DFT results

According to r2SCAN meta-GGA, Sr2Pd3P3 (space group Immm) has a worst-axis ρ_0λ of 67.5 ×10⁻¹⁶ Ω m².